DFT results

Within r2SCAN+rVV10, Ni(100) [Fm-3m]/YSi2(001) [I4_1/amd] is found to have an ideal work of separation of 4.16 J m⁻², a shortest nearest-neighbor distance across the interface of 2.14 Å and a ΔΦ (Ni relative to YSi2) of 0.493 eV.
P63/mmc V2AlC(0001) on P2/c LuTaO4(010) was studied in r2SCAN+rVV10 (remark: this method failed a lab check: work of separation), where its ideal work of separation equals 2.04 J m⁻².
Fm-3m CoSi2(111) on P-3m1 CaO2H2(0001) was studied in r2SCAN+rVV10 (remark: this method failed a lab check: work of separation), where its ideal work of separation equals 0.37 J m⁻².
Within r2SCAN+rVV10, AgInS2(110) [I-42d]/Ca3PN(110) [Pm-3m] is found to have an ideal work of separation of 1.20 J m⁻² and a shortest nearest-neighbor distance across the interface of 2.10 Å.
Within r2SCAN+rVV10, LaOS(111) [Cmce]/BaBr2(001) [Pnma] is found to have an ideal work of separation of 0.53 J m⁻², a shortest nearest-neighbor distance across the interface of 2.62 Å and an interface dipole potential of -0.69 eV.
Within r2SCAN+rVV10, MoO2(10-1) [P2_1/c]/Zr9S2(101) [I4_1/amd] is found to have an ideal work of separation of 3.62 J m⁻², a shortest nearest-neighbor distance across the interface of 1.99 Å and a ΔΦ (MoO2 relative to Zr9S2) of 2.76 eV.
Within r2SCAN+rVV10, KZnF3(100) [Pm-3m]/CdS(100) [F-43m], fit 2 is found to have an ideal work of separation of 1.43 J m⁻², a shortest nearest-neighbor distance across the interface of 2.23 Å and an interface dipole potential of -1.87 eV.
Within r2SCAN+rVV10, AgAlSe2(101) [I-42d]/InGaO3(11-20) [P6_3/mmc] is found to have an ideal work of separation of 1.38 J m⁻², a shortest nearest-neighbor distance across the interface of 1.69 Å and an interface dipole potential of 1.29 eV.
Within r2SCAN+rVV10, I4/mmm SrGa4(103) on Fm-3m Cu(111), fit 2 is found to have an ideal work of separation of 2.18 J m⁻², a shortest nearest-neighbor distance across the interface of 2.34 Å and a ΔΦ (SrGa4 relative to Cu) of -0.908 eV.
Within r2SCAN+rVV10, Fm-3m SrS(100) on P21/m ZrS3(001) is found to have an ideal work of separation of 0.321 J m⁻², a shortest nearest-neighbor distance across the interface of 3.29 Å and an interface dipole potential of -0.288 eV.
ZnTe(110) [F-43m]/CaO(100) [Fm-3m] was studied in r2SCAN+rVV10, where its ideal work of separation equals 0.36 J m⁻², its shortest nearest-neighbor distance across the interface equals 1.98 Å and its interface dipole potential equals 1.91 eV.
NbFeSb(100) [F-43m]/Cu2ZnGeTe4(001) [I-4] was studied in r2SCAN+rVV10, where its ideal work of separation equals 2.61 J m⁻² and its shortest nearest-neighbor distance across the interface equals 2.34 Å.
Within r2SCAN+rVV10, SnO(001) [P4/nmm]/CaAl4O7(110) [C2/c] is found to have an ideal work of separation of 0.63 J m⁻², a shortest nearest-neighbor distance across the interface of 2.69 Å and an interface dipole potential of -0.33 eV.
I41/amd BaCu2O2(001) on F-43m BN(100) was studied in r2SCAN+rVV10, where its ideal work of separation equals 2.38 J m⁻², its shortest nearest-neighbor distance across the interface equals 1.39 Å and its interface dipole potential equals -2.36 eV.
Within r2SCAN+rVV10, BiF3(010) [Pnma]/GaN(100) [F-43m] is found to have an ideal work of separation of 2.85 J m⁻², a shortest nearest-neighbor distance across the interface of 1.89 Å and an interface dipole potential of -1.45 eV.
Within r2SCAN+rVV10, KCl(100) [Fm-3m]/SrSe(100) [Fm-3m], fit 2 is found to have an ideal work of separation of 0.225 J m⁻², a shortest nearest-neighbor distance across the interface of 3.45 Å and an interface dipole potential of -0.261 eV.
Zr3AlN(001) [Cmcm]/Au(111) [Fm-3m] was studied in r2SCAN+rVV10, where its ideal work of separation equals 3.30 J m⁻², its shortest nearest-neighbor distance across the interface equals 2.44 Å and its ΔΦ (Zr3AlN relative to Au) equals -1.35 eV.
ZnS(110) [F-43m]/LaAsTe(001) [Pnma] was studied in r2SCAN+rVV10, where its ideal work of separation equals 0.64 J m⁻², its shortest nearest-neighbor distance across the interface equals 2.59 Å and its interface dipole potential equals 0.53 eV.
TiGe2(111) [Fddd]/FeP2(010) [Pnnm] was studied in r2SCAN+rVV10 (remark: this method failed a lab check: work of separation), where its ideal work of separation equals 1.76 J m⁻².
Within r2SCAN+rVV10, Mg(0001) [P6_3/mmc]/Ge(110) [Fd-3m], fit 4 (remark: this method failed a lab check: work of separation) is found to have an ideal work of separation of 1.58 J m⁻².
Within r2SCAN+rVV10, Fm-3m MgO(100) on Pnma LaAsTe(101) is found to have an ideal work of separation of 0.452 J m⁻², a shortest nearest-neighbor distance across the interface of 2.49 Å and an interface dipole potential of -1.03 eV.
Within r2SCAN+rVV10, AgAlSe2(110) [I-42d]/Rb2P3(001) [Fmmm] is found to have an ideal work of separation of 0.40 J m⁻², a shortest nearest-neighbor distance across the interface of 3.24 Å and an interface dipole potential of 3.32 eV.
Ti5Si3(10-10) [P6_3/mcm]/Au(100) [Fm-3m], fit 4 was studied in r2SCAN+rVV10, where its ideal work of separation equals 3.88 J m⁻², its shortest nearest-neighbor distance across the interface equals 2.53 Å and its ΔΦ (Ti5Si3 relative to Au) equals -1.55 eV.
Within r2SCAN+rVV10, Fm-3m KBr(100) on I4/mmm Ba2SnO4(001) is found to have an ideal work of separation of 0.269 J m⁻², a shortest nearest-neighbor distance across the interface of 2.82 Å and an interface dipole potential of 0.109 eV.